{"formula": "beryllium diphosphide (BeP2)", "sg": "P41212, #92", "xc": "DFT-r2SCAN", "3p orbital population per P atom (occupied states)": 3.4, "occupied P 3p band centre relative to the VBM [eV]": -3.31}
{"formula": "C7H15NO10Zn", "sg": "P-1, #2", "xc": "r2SCAN+rVV10", "2p orbital population per C atom (occupied states)": 2.5, "occupied C 2p band centre relative to the VBM [eV]": -4.86, "2p orbital population per O atom (occupied states)": 4.9, "occupied O 2p band centre relative to the VBM [eV]": -3.30}
{"formula": "La5In2Bi2", "sg": "Cmce, #64", "xc": "r2SCAN+rVV10", "5p orbital population per In atom (occupied states)": 2.3, "EF-referenced center of mass of the occupied In 5p partial DOS [eV]": -1.15, "6s orbital population per Bi atom (occupied states)": 1.6, "EF-referenced center of mass of the occupied Bi 6s partial DOS [eV]": -10.79, "6p orbital population per Bi atom (occupied states)": 3.7, "EF-referenced center of mass of the occupied Bi 6p partial DOS [eV]": -2.36}
{"formula": "IrPd4Pt4", "sg": "I4/mmm, #139", "xc": "DFT-r2SCAN", "5d orbital population per Ir atom (occupied states)": 7.8, "EF-referenced center of mass of the occupied Ir 5d partial DOS [eV]": -3.13, "4d orbital population per Pd atom (occupied states)": 9.2, "EF-referenced center of mass of the occupied Pd 4d partial DOS [eV]": -2.92, "5d orbital population per Pt atom (occupied states)": 8.9, "EF-referenced center of mass of the occupied Pt 5d partial DOS [eV]": -3.38}
{"formula": "PdV2Te6", "sg": "C2/m", "xc": "r2SCAN+rVV10", "5p orbital population per Te atom (occupied states)": 4.2, "EF-referenced center of mass of the occupied Te 5p partial DOS [eV]": -2.80}
{"formula": "Y3ScO", "sg": "Pm-3m, #221", "xc": "DFT-r2SCAN", "4d orbital population per Y atom (occupied states)": 2.0, "EF-referenced center of mass of the occupied Y 4d partial DOS [eV]": -1.34, "3d orbital population per Sc atom (occupied states)": 1.7, "EF-referenced center of mass of the occupied Sc 3d partial DOS [eV]": -0.66, "2p orbital population per O atom (occupied states)": 4.9, "EF-referenced center of mass of the occupied O 2p partial DOS [eV]": -5.66}
{"formula": "Sr2MgS3", "sg": "Pnma, #62", "xc": "DFT-r2SCAN", "3p orbital population per S atom (occupied states)": 5.5, "occupied S 3p band centre relative to the VBM [eV]": -1.47}
{"formula": "Mg3IrSn3", "sg": "P63/mmc, #194", "xc": "DFT-r2SCAN", "5d orbital population per Ir atom (occupied states)": 8.5, "EF-referenced center of mass of the occupied Ir 5d partial DOS [eV]": -2.99, "5s orbital population per Sn atom (occupied states)": 1.6, "EF-referenced center of mass of the occupied Sn 5s partial DOS [eV]": -7.22, "5p orbital population per Sn atom (occupied states)": 3.0, "EF-referenced center of mass of the occupied Sn 5p partial DOS [eV]": -3.18}